{"compound": "CsCu2I3", "space_group": "Cmcm", "method": "MS2", "calculated minimum direct energy gap [eV]": 2.24}
{"compound": "HfTaB2", "space_group": "Amm2", "method": "r²SCAN", "C11 [GPa]": 520, "C12 [GPa]": 137, "C13 [GPa]": 138, "C22 [GPa]": 471, "C23 [GPa]": 138, "C33 [GPa]": 399}
{"compound": "Ba2HfTiO6", "space_group": "P4mm", "system": "T/K = 300", "method": "r²SCAN", "lattice thermal conductivity along the a axis within a single 100 nm grain [W/(m·K)]": 4.8, "b-axis lattice thermal conductivity of a single 100 nm grain [W/(m·K)]": 4.8, "grain-interior phonon thermal conductivity parallel to c at 100 nm grain size [W/(m·K)]": 4.6}
{"compound": "barium metasilicate (BaSiO3)", "space_group": "C2/c", "system": "T/K = 300", "method": "r²SCAN", "κ_lat [W/(m·K)]": 2.7, "isotopically pure lattice thermal conductivity [W/(m·K)]": 2.7, "lattice thermal conductivity of a polycrystal with 100 nm grains [W/(m·K)]": 1.8, "lattice heat diffusivity [mm²/s]": 1.6, "isochoric heat capacity Cv [MJ/(m³ K)]": 1.72, "heat-capacity-weighted mean anharmonic linewidth relative to frequency (%)": 2.1}
{"compound": "Ag2TiNbS4", "space_group": "P63/mmc", "method": "r²SCAN+rVV10", "theoretical density [g/cm^3]": 5.32, "energy relative to competing phases [meV atom⁻¹]": 40, "energy of cohesion [eV atom⁻¹]": 4.79, "electronic density of states at the Fermi level N(EF) [per eV per atom]": 0.37}
{"compound": "ZnSeO4·H2O", "space_group": "C2/c", "method": "r²SCAN", "abs(CQ) for H [MHz]": 0.215, "highest NQR transition frequency for H [MHz]": 0.165, "electric field gradient (EFG) Vzz at selenium nuclei [×10²¹ V/m²]": -2.08, "Se quadrupolar asymmetry parameter ηQ": 0.78}
{"compound": "MgAu2Zn", "space_group": "I-4m2", "method": "r²SCAN", "ωp [eV]": 6.86, "root-mean-square Fermi velocity [×10⁵ m/s]": 12.5, "ρ0λ product [×10⁻¹⁶ Ω m²]": 13.5, "smallest intraband plasma frequency [eV]": 5.53, "largest principal plasma frequency [eV]": 7.43, "resistivity × MFP along the best axis [×10⁻¹⁶ Ω m²]": 12.0}
{"compound": "Ti2MoCo", "space_group": "P4/mmm", "method": "r²SCAN", "ρ × λ (worst axis) [×10⁻¹⁶ Ω m²]": 29.3}
{"compound": "platinum sesquisulfide (Pt2S3)", "space_group": "R-3m", "system": "negative charge carriers (e⁻)", "method": "r²SCAN+SOC", "remark": "The undoped crystal's own electrons and holes change the coefficient by 10 μV/K or more up to 10²¹ per cm³ at 300 K, up to 10²¹ at 600 K and up to 10²¹ at 900 K, and the second set's often at heavier doping and lower temperature too. Those values, of which some even have their sign reversed, hang on the overlap, and on giving electrons and holes the same relaxation time. r2SCAN can close a real gap. HSE06 gives these bands no gap", "thermopower S with 1e+18 carriers/cm³ at 300 K [μV/K]": 9, "thermopower S with 1e+19 carriers/cm³ at 300 K [μV/K]": 9, "thermopower S with 1e+20 carriers/cm³ at 300 K [μV/K]": 9, "thermopower S with 1e+21 carriers/cm³ at 300 K [μV/K]": 10}
{"compound": "BC8 silicon", "system": "positive charge carriers (holes)", "method": "r²SCAN+SOC", "remark": "The undoped crystal's own electrons and holes change the coefficient by 10 μV/K or more up to 10²⁰ per cm³ at 300 K, up to 10²⁰ at 600 K and up to 10²⁰ at 900 K, and the second set's often at heavier doping and lower temperature too. Those values, of which some even have their sign reversed, hang on the overlap, and on giving electrons and holes the same relaxation time. r2SCAN can close a real gap. HSE06 gives these bands no gap", "max. power factor/τ (T = 300 K) [×10¹⁰ W/(m K² s)]": 5.6, "max. power factor/τ (T = 600 K) [×10¹⁰ W/(m K² s)]": 18, "max. power factor/τ (T = 900 K) [×10¹⁰ W/(m K² s)]": 36}
{"compound": "BaSF", "space_group": "C2/m", "method": "r²SCAN", "εs": 10}
{"compound": "AgCu3O2", "space_group": "R-3m", "system": "hydrogen at an interstitial site", "method": "HSE06", "(+1/0) level relative to the valence band maximum [eV]": 1.35, "(+1/0) level's depth below the conduction band minimum [eV]": 0.60, "(0/-1) level relative to the valence band maximum [eV]": 1.91, "(0/-1) level's depth below the conduction band minimum [eV]": 0.04}